Simulation summary

r2SCAN+rVV10 predicts that CrSbS (space group P2_13) has a volume of the conventional unit cell of 237.7 Å³ and a number of formula units Z of 4.
r2SCAN0 predicts that Rb2KTlF6 (space group Fm-3m) has a volume of the conventional unit cell of 786.8 Å³ and a number of formula units Z of 4.
hybrid DFT (HSE06) gives Al4As3Sb (space group I-42m) a volume of the conventional unit cell of 779.2 Å³, a number of formula units Z of 4 and a volume per atom of 24.35 Å³.
DFT (r2SCAN) predicts that Pd2Ag4Au3 (space group C2/m) has a volume of the conventional unit cell of 301.3 Å³ and a number of atoms in the cell of 18.
r2SCAN+rVV10 predicts that Fr2NaAsBr6 (space group Fm-3m) has a volume of the conventional unit cell (40 atoms) of 1350 Å³.
rev-vdW-DF2 gives Sn2C3 (space group R3m) a volume of the conventional unit cell (hexagonal axes) of 426.9 Å³ and a number of formula units Z of 6.
hybrid DFT (HSE06) gives Cs2PbH4 (space group I4/mmm) a volume of the conventional unit cell (14 atoms) of 344.0 Å³.
rigid-ion Morse (force field) gives ordered Ba0.5Ca0.5TiO3 (space group Cm) (remark: doubtful) a volume of the conventional unit cell (20 atoms) of 242.3 Å³.
r2SCAN+rVV10 predicts that HgBeTe2 (space group Pmc2_1) has a volume of the conventional unit cell (Z = 2) of 223.1 Å³.
PET-OMat-S (machine-learned potential) predicts that WMoC (space group P3m1) has a volume of the conventional unit cell (Z = 1) of 37.88 Å³ and a volume per atom of 12.63 Å³.
rSCAN gives CrFePtAu (space group Pmm2) a volume of the conventional unit cell (Z = 1) of 59.63 Å³ and a volume per atom of 14.91 Å³.
DFT (PBEsol) predicts that ordered Cd0.5Zn0.5O (space group Pmn2_1) has a volume of the conventional unit cell (8 atoms) of 109.8 Å³.
hybrid DFT (HSE06) gives FrLaO2 (space group P63/mmc) a volume of the conventional unit cell of 173.9 Å³ and a number of atoms in the cell of 8.
DFT (r2SCAN) predicts that MnFe5Pd2 (space group Pmmm) has a volume of the conventional unit cell (8 atoms) of 105.8 Å³ and a volume per atom of 13.23 Å³.
hybrid DFT (HSE06) predicts that KSeO2F (space group P21/m) has a volume of the conventional unit cell of 194.2 Å³, a number of atoms in the cell of 10 and a volume per atom of 19.42 Å³.
DFT (r2SCAN) gives TiRh5 (space group Cmmm) a volume of the conventional unit cell of 166.8 Å³ and a number of formula units Z of 2.
DFT (PBEsol) gives B8 barium monoxide a volume of the conventional unit cell (4 atoms) of 79.47 Å³ and a volume per atom of 19.87 Å³.
r2SCAN+rVV10 predicts that NbVPt4 (space group Pmmm) has a volume of the conventional unit cell (Z = 1) of 90.42 Å³ and a volume per atom of 15.07 Å³.
DFT (r2SCAN) predicts that ScIr2NiB (space group P4/mmm) has a volume of the conventional unit cell of 66.07 Å³ and a number of atoms in the cell of 5.
r2SCAN+rVV10 predicts that CsHg2ScCl6 (space group I-4m2) has a volume of the conventional unit cell (Z = 2) of 730.8 Å³.
r2SCAN+rVV10 predicts that Ni2P2O6·10H2O (space group Cm) has a volume of the conventional unit cell of 628.0 Å³ and a number of formula units Z of 2.
PET-OMat-S (machine-learned potential) gives Zr3Co2Sn3 (space group P-62m) a volume of the conventional unit cell of 154.8 Å³ and a number of atoms in the cell of 8.
EAM (force field) predicts that Co5Al (space group P-62m) has a volume of the conventional unit cell of 64.75 Å³ and a number of atoms in the cell of 6.
DFT (r2SCAN) predicts that CrIr2O6 (space group P4_2/mnm) has a volume of the conventional unit cell (Z = 2) of 185.6 Å³ and a volume per atom of 10.31 Å³.
DFT (PBEsol) predicts that ScCuPtSn (space group F-43m) has a volume of the conventional unit cell (16 atoms) of 266.7 Å³.
LAK gives Cs2SeI4 (space group I4/mmm) a volume of the conventional unit cell (Z = 2) of 733.0 Å³.
r2SCAN+D3(BJ) predicts that LaMgGa2Al (space group I-4m2) has a volume of the conventional unit cell of 209.6 Å³ and a number of atoms in the cell of 10.
AM05 predicts that CrB-type scandium monosilicide (space group Cmcm) has a volume of the conventional unit cell (Z = 4) of 141.0 Å³.
DFT (PBEsol) predicts that Heusler MnFe2Al (space group Fm-3m) (remark: not the ground state) has a volume of the conventional unit cell of 177.6 Å³, a number of atoms in the cell of 16 and a volume per atom of 11.10 Å³.
MACE-MPA-0 (machine-learned potential) predicts that Ca3CO (space group Pm-3m) has a volume of the conventional unit cell (5 atoms) of 96.48 Å³.
r2SCAN+rVV10 predicts that Hf2As4O13F2 (space group C2) has a volume of the conventional unit cell of 664.4 Å³ and a number of atoms in the cell of 42.
MACE-MPA-0 (machine-learned potential) predicts that ordered Cs0.5RbNa1.5Sb (space group R-3m) has a volume of the conventional unit cell (hexagonal axes) of 1077 Å³ and a number of atoms in the cell of 24.